Compound & Symmetry & Method & Result & expt. \\
\hline
Na$_2$BeF$_4$ & P2$_1$/c & DFT (r2SCAN) & shear modulus G 19.2 GPa; Young's modulus 49.9 GPa; Poisson's coefficient ν 0.30; volumetric mass density 2.57 g/cc; B 41.5 GPa; universal anisotropic index 0.45 & density 2.477 g/cm³ (γ', monoclinic, 293 K, pycnometry) \\
CaFeIrGe$_2$ & I$\bar{4}$m2 & DFT (r2SCAN) & shear modulus G 54.1 GPa; Young's modulus 139 GPa; Poisson's coefficient ν 0.29; volumetric mass density 8.23 g/cc; B 108 GPa; universal anisotropic index 0.06 & - \\
Nb2VFe3 & P63/mmc & DFT (r2SCAN) & shear modulus G 92.2 GPa; Young's modulus 238 GPa; Poisson's coefficient ν 0.29; volumetric mass density 8.04 g/cc; B 188 GPa; universal anisotropic index 0.15 & - \\
Hf3InB4 & P-6m2 & DFT (r2SCAN) & shear modulus G 142 GPa; Young's modulus 338 GPa & - \\
ordered Ti$_2$Ga$_{0.5}$Al$_{0.5}$ & C2/m & DFT (r2SCAN) & shear modulus G 67.8 GPa; Young's modulus 172 GPa; Poisson's coefficient ν 0.27; volumetric mass density 4.91 g/cc; B 123 GPa; universal anisotropic index 1.4 & - \\
ZnFe$_3$(P$_2$O$_7$)$_2$ & P2$_1$/c & r2SCAN+U & shear modulus G 41.1 GPa; Young's modulus 110 GPa; Poisson's coefficient ν 0.33; volumetric mass density 4.05 g/cc; B 106 GPa; universal anisotropic index 1.1 & - \\
La3PdO6 & R-3 & DFT (r2SCAN) & shear modulus G 54.6 GPa; Young's modulus 144 GPa; Poisson's coefficient ν 0.32; volumetric mass density 6.63 g/cc; B 131 GPa; universal anisotropic index 0.21 & - \\
PaAs & Fm$\bar{3}$m & DFT (r2SCAN) & shear modulus G 63.8 GPa; Young's modulus 163 GPa; Poisson's coefficient ν 0.28; volumetric mass density 10.5 g/cc; B 123 GPa; universal anisotropic index 2.9 & - \\
SrMgSi$_2$ & Pnma & DFT (r2SCAN) & shear modulus G 45.1 GPa; Young's modulus 107 GPa; Poisson's coefficient ν 0.19; volumetric mass density 3.07 g/cc; B 56.7 GPa; universal anisotropic index 0.04 & - \\
C$_5$H$_4$O$_3$ & P2$_1$/c & r2SCAN+rVV10 & shear modulus G 6.7 GPa; Young's modulus 17.6 GPa; Poisson's coefficient ν 0.31; volumetric mass density 1.65 g/cc; B 13.8 GPa; universal anisotropic index 8.0 & - \\
Sr$_3$Ag$_2$Sn$_3$ & Cmcm & DFT (r2SCAN) & shear modulus G 26.4 GPa; Young's modulus 65.8 GPa; Poisson's coefficient ν 0.25; volumetric mass density 5.93 g/cc; B 42.9 GPa; universal anisotropic index 0.09 & - \\
CuAmO$_2$ & R$\bar{3}$m & r2SCAN+U & shear modulus G 29 GPa; Young's modulus 79 GPa & - \\